Simulation summary

We ran r²SCAN on La2MnPd3Sb4 (space group P-4m2, no. 115) and found that its mean Bader charge on lanthanum atoms is 1.61 e, its mean Bader charge on manganese atoms is 0.62 e, its mean Bader charge on palladium atoms is -0.76 e and its mean Bader charge on antimony atoms is -0.39 e.
When BaCd2Si3O9 (space group P-1, no. 2) is calculated with r²SCAN, the mean Bader charge on barium atoms is 1.66 e, the mean Bader charge on cadmium atoms is 1.40 e, the mean Bader charge on silicon atoms is 3.30 e and the mean Bader charge on oxygen atoms is -1.60 e.
We ran r²SCAN on Sc5Zn2Sb (space group I4/mcm, no. 140) and found that its mean Bader charge on scandium atoms is 1.31 e, its mean Bader charge on zinc atoms is -2.01 e and its mean Bader charge on antimony atoms is -2.22 e.
We ran r²SCAN on La2Pt3In5 (space group Cmc2_1, no. 36) and found that its mean Bader charge on lanthanum atoms is 1.52 e, its mean Bader charge on platinum atoms is -1.50 e and its mean Bader charge on indium atoms is 0.29 e.